Compound, Symmetry, Method, High-frequency edge of the phonon DOS [cm-1], Highest LO phonon frequency at Γ [cm-1], Mean vibrational frequency [cm-1], TD derived from the average phonon frequency [K], Maximum phonon gap [cm-1], Zero-point energy [meV/atom]
pyrite-type MgSe2, Pa-3, DFT-r2SCAN, 296, 296, 170, 327, 61, 31.7